r²SCANh predicts that GeAs (C2/c) has a cell volume V (Z = 48) of 2508 Å³.